{"formula": "Sc11Cu4In9", "sg": "Cmmm", "xc": "DFT-r2SCAN", "unit cell volume [Å³]": 983.0, "number of atoms in the cell": 48}